DFT results

tetragonal CdMgSe<sub>2</sub> [P-4m2] by r2SCAN+rVV10 -> C<sub>v</sub>(50 K) 36.0 J/(mol K), C<sub>v</sub>(100 K) 65.2 J/(mol K), C<sub>v</sub>(200 K) 87.6 J/(mol K), C<sub>v</sub>(298 K) 94.0 J/(mol K), C<sub>v</sub>(600 K) 98.4 J/(mol K), C<sub>v</sub>(1000 K) 99.2 J/(mol K)
monoclinic NaK<sub>2</sub>BP<sub>2</sub> [C2/m] by r2SCAN+rVV10 -> C<sub>v</sub>(50 K) 49.8 J/(mol K), C<sub>v</sub>(100 K) 91.2 J/(mol K), C<sub>v</sub>(200 K) 120.6 J/(mol K), C<sub>v</sub>(298 K) 131.4 J/(mol K), C<sub>v</sub>(600 K) 142.8 J/(mol K), C<sub>v</sub>(1000 K) 147.0 J/(mol K)
tetragonal AlMnCu<sub>2</sub>Te<sub>4</sub> [I-42m] by r2SCAN+rVV10 -> C<sub>v</sub>(50 K) 80.8 J/(mol K), C<sub>v</sub>(100 K) 140.0 J/(mol K), C<sub>v</sub>(200 K) 179.2 J/(mol K), C<sub>v</sub>(298 K) 189.6 J/(mol K), C<sub>v</sub>(600 K) 196.8 J/(mol K), C<sub>v</sub>(1000 K) 198.4 J/(mol K)
orthorhombic gold difluoride (AuF2) [Immm] by r2SCAN+rVV10 -> C<sub>v</sub>(50 K) 21.0 J/(mol K), C<sub>v</sub>(100 K) 39.3 J/(mol K), C<sub>v</sub>(200 K) 59.7 J/(mol K), C<sub>v</sub>(298 K) 66.9 J/(mol K), C<sub>v</sub>(600 K) 72.6 J/(mol K), C<sub>v</sub>(1000 K) 74.1 J/(mol K)
tetragonal barium tritelluride (BaTe3) [P-42<sub>1</sub>m] by r2SCAN+rVV10 -> C<sub>v</sub>(50 K) 63.2 J/(mol K), C<sub>v</sub>(100 K) 86.8 J/(mol K), C<sub>v</sub>(200 K) 96.0 J/(mol K), C<sub>v</sub>(298 K) 98.0 J/(mol K), C<sub>v</sub>(600 K) 99.2 J/(mol K), C<sub>v</sub>(1000 K) 99.6 J/(mol K)
IrSbSe4 [C2/m] by r2SCAN+rVV10 -> C<sub>v</sub>(50 K) 41.4 J/(mol K), C<sub>v</sub>(100 K) 96.6 J/(mol K), C<sub>v</sub>(200 K) 132.6 J/(mol K), C<sub>v</sub>(298 K) 141.6 J/(mol K), C<sub>v</sub>(600 K) 147.6 J/(mol K), C<sub>v</sub>(1000 K) 148.8 J/(mol K)
A-site-ordered spinel Cr<sub>4</sub>FeLiO<sub>8</sub> by r2SCAN+U -> C<sub>v</sub>(50 K) 14 J/(mol K), C<sub>v</sub>(100 K) 63 J/(mol K), C<sub>v</sub>(200 K) 178 J/(mol K), C<sub>v</sub>(298 K) 248 J/(mol K), C<sub>v</sub>(600 K) 319 J/(mol K), C<sub>v</sub>(1000 K) 337 J/(mol K)
SiO2 [C222] by r2SCAN -> C<sub>v</sub>(50 K) 7.2 J/(mol K), C<sub>v</sub>(100 K) 16.5 J/(mol K), C<sub>v</sub>(200 K) 33.0 J/(mol K), C<sub>v</sub>(298 K) 44.1 J/(mol K), C<sub>v</sub>(600 K) 62.1 J/(mol K), C<sub>v</sub>(1000 K) 69.6 J/(mol K); vs experiment: SiO2 (quartz α): heat capacity = 44.43 J/(mol K)